Q: What does G0W0@r2SCAN, before the exciton give for monoclinic AlTaO4 [C2/m]?
A: The calculated Eg (G0W0, no excitonic correction) is 6.75 eV.